Calculated properties

crystal	symmetry	case	functional	result
ordered ZnTe0.5Se0.5	Cm	electron transport	HSE06 + spin-orbit coupling	peak relaxation-time-normalized power factor at 600 K with S at least 100 μV K⁻¹ in absolute value 3.9 ×10¹⁰ W/(m K² s); peak relaxation-time-normalized power factor at 900 K with S at least 100 μV K⁻¹ in absolute value 7.6 ×10¹⁰ W/(m K² s)
CuCd2GaTe4	I-42m	holes	HSE06 + spin-orbit coupling	maximum power factor per unit relaxation time (PF/τ) at 300 K 5.4 ×10¹⁰ W/(m K² s); maximum power factor per unit relaxation time (PF/τ) at 600 K 15 ×10¹⁰ W/(m K² s); maximum power factor per unit relaxation time (PF/τ) at 900 K 29 ×10¹⁰ W/(m K² s)
Ba2SnTe3	C2/c	electron transport	r2SCAN + spin-orbit coupling	maximum power factor per unit relaxation time (PF/τ) at 300 K 20 ×10¹⁰ W/(m K² s); maximum power factor per unit relaxation time (PF/τ) at 600 K 53 ×10¹⁰ W/(m K² s); maximum power factor per unit relaxation time (PF/τ) at 900 K 82 ×10¹⁰ W/(m K² s)
Nb2Co2InSb	I-42d	electrons	HSE06 + spin-orbit coupling	maximum power factor per unit relaxation time (PF/τ) at 300 K 12 ×10¹⁰ W/(m K² s); maximum power factor per unit relaxation time (PF/τ) at 600 K 32 ×10¹⁰ W/(m K² s); maximum power factor per unit relaxation time (PF/τ) at 900 K 57 ×10¹⁰ W/(m K² s)
Sr2(CN2)Cl2	C2/m	electron transport	HSE06 + spin-orbit coupling	maximum power factor per unit relaxation time (PF/τ) at 300 K 3.3 ×10¹⁰ W/(m K² s); maximum power factor per unit relaxation time (PF/τ) at 600 K 13 ×10¹⁰ W/(m K² s); maximum power factor per unit relaxation time (PF/τ) at 900 K 22 ×10¹⁰ W/(m K² s)
LuYO2(O2)	Cm	holes	r2SCAN + spin-orbit coupling	maximum power factor per unit relaxation time (PF/τ) at 300 K 15 ×10¹⁰ W/(m K² s); maximum power factor per unit relaxation time (PF/τ) at 600 K 40 ×10¹⁰ W/(m K² s); maximum power factor per unit relaxation time (PF/τ) at 900 K 48 ×10¹⁰ W/(m K² s)
BeZnSi2As4	I-4	electron transport	HSE06 + spin-orbit coupling	maximum power factor per unit relaxation time (PF/τ) at 300 K 12 ×10¹⁰ W/(m K² s); maximum power factor per unit relaxation time (PF/τ) at 600 K 35 ×10¹⁰ W/(m K² s); maximum power factor per unit relaxation time (PF/τ) at 900 K 70 ×10¹⁰ W/(m K² s)
Mg2ZnSeS2	Cmc21	electron transport	HSE06 + spin-orbit coupling	maximum power factor per unit relaxation time (PF/τ) at 300 K 1.9 ×10¹⁰ W/(m K² s); maximum power factor per unit relaxation time (PF/τ) at 600 K 5.4 ×10¹⁰ W/(m K² s); maximum power factor per unit relaxation time (PF/τ) at 900 K 9.6 ×10¹⁰ W/(m K² s)